Simulation summary

With r2SCAN+rVV10, we obtain for rhombohedral potassium osmium bromide KOsBr<sub>6</sub> (R-3m, rhombohedral) an energy separation to the next valence band of the same spin of 0.30 eV.
Calculations on cubic francium sodium molybdenum chloride Fr<sub>2</sub>NaMoCl<sub>6</sub> (Fm-3m, cubic) with r2SCAN+U+rVV10 yield an energy separation to the next valence band of the same spin of 0.08 eV.